Task: estimate the r2SCAN meta-GGA result for LiCrF4 in Cmmm (remark: the magnetic order is undecided).
Answer: total magnetic moment per atom 0.50 Bohr magnetons per atom

Task: estimate the r2SCAN meta-GGA result for ThCr2Si2-type BaRh$_2$As$_2$.
Answer: DOS within ~0.2 eV of E$_F$ 0.671 states/eV per atom

Q: What does r2SCAN+rVV10 give for TiNb$_2$Cd in #35 (remark: the magnetic order is undecided)?
A: The max. atomic moment is 0.59 Bohr magnetons, the μ$_{0M}$ is 0.00 T, the modulus of the electron spin polarization P(E$_F$) is 0.0 % and the energy advantage of parallel spin alignment over the best alternative arrangement is -3.1 meV per magnetic atom.

Q: What does r2SCAN meta-GGA give for BiInO$_3$ in #148?
A: The D$_{calc}$ is 8.62 g/cm^3, the E$_{hull}$ (compound itself excluded from the hull) is 81 meV atom⁻¹ and the cohesion energy is 4.13 eV atom⁻¹.

Q: What does r2SCAN meta-GGA give for Th3O4NH in P3m1?
A: The D$_{calc}$ is 9.73 g/cm^3, the E$_{hull}$ (compound itself excluded from the hull) is 8 meV atom⁻¹ and the cohesion energy is 7.31 eV atom⁻¹.

Q: What does r2SCAN meta-GGA give for TbCuAs$_2$ in #129 (remark: 4f moments left out)?
A: The total magnetic moment per atom is 0.00 Bohr magnetons per atom.

Task: estimate the r2SCAN meta-GGA result for CsSbF$_6$ in #148.
Answer: high-frequency dielectric constant ε$_∞$ (r2SCAN) 2.03

Task: estimate the r2SCAN meta-GGA result for LuTaO$_4$ in #125.
Answer: D$_{calc}$ 10.71 g/cm^3, E$_{hull}$ (compound itself excluded from the hull) 231 meV atom⁻¹ and cohesion energy 7.24 eV atom⁻¹
As measured, LuTaO4 (phase not stated) has a density of 9.75 g/cm³.